{"formula": "intermetallic Nb2CoRh5", "sg": "I4/mmm, No. 139", "xc": "r2SCAN", "unit cell volume (16 atoms) [Å³]": 224.9, "volume per atom [Å³]": 14.05}
{"formula": "WMoTe4", "sg": "Pmn21", "xc": "rev-vdW-DF2", "unit cell volume [Å³]": 321.4, "number of atoms in the cell": 12}
{"formula": "Pt2Se (platinum selenide)", "sg": "P2_1/m, No. 11", "xc": "r²SCAN+rVV10", "cell volume V [Å³]": 1312, "number of atoms in the cell": 72, "volume per atom [Å³]": 18.22}
{"formula": "Cd5ZnSe2S2Te2", "sg": "Cm, No. 8", "xc": "HSE06", "volume of the unit cell (Z = 2) [Å³]": 689.3, "volume per atom [Å³]": 28.72}
{"formula": "YIn3GaN5 (yttrium indium gallium nitride)", "sg": "R3m, No. 160", "xc": "HSE06", "unit cell volume (hexagonal axes, 30 atoms) [Å³]": 454.7}
{"formula": "intermetallic Sr2CuSn6", "sg": "Amm2, No. 38", "xc": "r2SCAN", "unit cell volume (Z = 2) [Å³]": 510.8}
{"formula": "TlAlCl4 (thallium(I) tetrachloroaluminate)", "sg": "I4/mcm, No. 140", "xc": "PBE", "unit cell volume [Å³]": 647.3, "number of atoms in the cell": 24}
{"formula": "benitoite-type BaSnSi3O9", "xc": "r²SCANh", "unit-cell volume [Å³]": 388.1, "number of atoms in the cell": 28}
{"formula": "Mo5WCo2", "sg": "P-4m2", "xc": "SevenNet-0 (machine-learned potential)", "unit cell volume [Å³]": 118.4, "number of atoms in the cell": 8}
{"formula": "Ga4P3F3", "sg": "Cm", "xc": "SevenNet-0 (machine-learned potential)", "cell volume V (Z = 2) [Å³]": 357.4}
{"formula": "K2TeF2Cl4", "sg": "I4/mmm, No. 139", "xc": "PBEsol", "conventional cell volume (18 atoms) [Å³]": 456.1}
{"formula": "Li5SiSb4", "sg": "P4/m", "xc": "r2SCAN", "unit cell volume [Å³]": 201.1, "number of atoms in the cell": 10}
{"formula": "intermetallic HfZr2Cu", "sg": "P4/mmm, No. 123", "xc": "r²SCAN+SOC", "volume of the conventional unit cell (Z = 1) [Å³]": 79.80}
{"formula": "NiCr2S2Cl4", "sg": "P-1, No. 2", "xc": "r²SCAN+rVV10", "unit cell volume (9 atoms) [Å³]": 178.2}
{"formula": "Na3Cu2SiP3", "sg": "C2/m, No. 12", "xc": "r²SCAN+rVV10", "unit cell volume (Z = 4) [Å³]": 617.0}
{"formula": "MnPtS4 (manganese platinum sulfide)", "sg": "P2/m, No. 10", "xc": "LDA", "unit-cell volume (6 atoms) [Å³]": 96.43, "volume per atom [Å³]": 16.07}